- Na6CoSe4 (P63mc, #186): r2SCAN and HSE06 electronic dielectric constant 4.07, lattice contribution to the static dielectric constant 4.10, n 2.02, refractive index anisotropy (Δn) 0.034, sub-gap reflectivity R 0.114, clamped-ion polarisability 31.9 Å³ per formula unit